Task: estimate the r2SCAN with HSE06 band edges result for a C vacancy in B24CMg2 (P-4n2) (Δμ at the growth limit of lowest defect ΔH_f) (remark: further charges may be stable).
Answer: defect formation energy E^f for a mid-gap Fermi level 2.59 eV

Q: What does r2SCAN+rVV10 with HSE06 band edges give for Bi vacancy in Bi4GeSe7 (P-3m1) (site 2d at 1/3 2/3 0.15, in the growth that favours it most) (remark: By its imaginary polar vibration the perfect crystal would distort at 0 K, and these numbers are for the undistorted form)?
A: The defect formation energy E^f for a mid-gap Fermi level is 0.67 eV.

Q: What does r2SCAN+rVV10 with HSE06 band edges give for Ni on Mo's site in MoSeS (P-3m1) (in the growth that favours it most) (remark: further charges may be stable)?
A: The defect formation energy E^f for a mid-gap Fermi level is 2.56 eV.

Task: estimate the r2SCAN+rVV10 with HSE06 band edges result for an O vacancy in orthorhombic vanadia (Pmmn) (at (0.25, 0.1, 0.49), Wyckoff 4e, for the growth condition that minimizes the defect's E_f) (remark: further charges may be stable).
Answer: defect formation energy E^f for a mid-gap Fermi level -0.56 eV

Q: What does r2SCAN with HSE06 band edges give for a Te dopant on a Sb site in schafarzikite-type zinc antimonite (Δμ at the growth limit of lowest defect ΔH_f) (remark: further charges may be stable)?
A: The defect formation energy E^f for a mid-gap Fermi level is 1.12 eV.

Task: estimate the r2SCAN with HSE06 band edges result for antisite Ag on the Zn sublattice in AgO4VZn (I-4) (in equilibrium with the competing phases the host would decompose into) (remark: further charges may be stable).
Answer: defect formation energy E^f for a mid-gap Fermi level 0.83 eV

Task: estimate the r2SCAN+rVV10 with HSE06 band edges result for Zn on Mg's site in MgCd2ZnSe4 (I-4) (in the growth that favours it most).
Answer: defect formation energy E^f for a mid-gap Fermi level -0.01 eV